DFT results

* tetragonal Ta$_8$Ru$_3$Cd (P4/mmm): MACE-MPA-0 (machine-learned potential) cell volume V (12 atoms) 208.0 Å³
* Mg2Pt3Si (R-3m): r²SCAN cell volume V (hexagonal axes) 288.4 Å³, number of atoms in the cell 18, volume per atom 16.02 Å³
* rhombohedral Sc$_3$AlO$_6$ (R-3): r²SCAN cell volume V (hexagonal axes) 658.8 Å³, number of formula units Z 6, volume per atom 10.98 Å³
* orthorhombic IrPTe (Pca2$_1$): r²SCAN cell volume V (Z = 4) 224.0 Å³
* orthorhombic GaAlPSb (Pmc2$_1$): PET-OMat-S (machine-learned potential) cell volume V 201.5 Å³, number of formula units Z 2
* Mg(IO3)2 (P21): r²SCAN cell volume V (Z = 2) 268.7 Å³
* monoclinic Pd$_2$CoSn$_4$ (C2/m): PET-MAD-S 1.6 (machine-learned potential) cell volume V (14 atoms) 278.4 Å³, volume per atom 19.89 Å³
* Ag5Cu3 (C2/m): SevenNet-l3i5 (machine-learned potential) cell volume V (16 atoms) 252.2 Å³